DFT results

Sr2MgPtO6 (Fm-3m) was studied in r²SCAN, where its energy above hull equals 1 meV/atom, its cohesive energy equals 4.91 eV/atom, its states at Fermi level equals 0.32 per eV per atom, its unenhanced Sommerfeld coefficient equals 7.6 mJ/(mol K²), its density equals 6.63 g/cm³ and its formation energy with spin-orbit coupling equals -2.126 eV/atom.